Mo2TaB6 [R-3m]
functional: PET-OMAD-S (machine-learned potential)
mean linear thermal expansion coefficient at 300 K: 9.339 10⁻⁶/K
mean Grüneisen parameter at 300 K: 2.465
heat capacity at constant pressure at 300 K: 155.97 J/(mol K)
entropy at 298.15 K: 149.67 J/(mol K)

AlScN2 [C2/m]
functional: DFT (PBEsol)
mean linear thermal expansion coefficient at 300 K: 5.992 10⁻⁶/K
mean Grüneisen parameter at 300 K: 1.307
heat capacity at constant pressure at 300 K: 70.24 J/(mol K)
entropy at 298.15 K: 53.64 J/(mol K)

zincblende aluminum arsenide (AlAs) [F-43m]
functional: DFT (PBEsol)
mean linear thermal expansion coefficient at 300 K: 3.909 10⁻⁶/K
mean Grüneisen parameter at 300 K: 0.531
heat capacity at constant pressure at 300 K: 44.22 J/(mol K)
entropy at 298.15 K: 55.30 J/(mol K)
observed: linear thermal expansion coefficient = 5.2 10⁻⁶/K (300 K), Grüneisen parameter = 0.66 (high-temperature value, thermal expansion), heat capacity = 46.8 J/(mol K) (300 K, listed as cv), standard entropy = 60.2 J/(mol K) (cubic, 298 K)

Nb7Au [Im-3m]
functional: PET-OMAD-S (machine-learned potential)
mean linear thermal expansion coefficient at 300 K: 8.264 10⁻⁶/K
mean Grüneisen parameter at 300 K: 1.777
heat capacity at constant pressure at 300 K: 193.84 J/(mol K)
entropy at 298.15 K: 289.76 J/(mol K)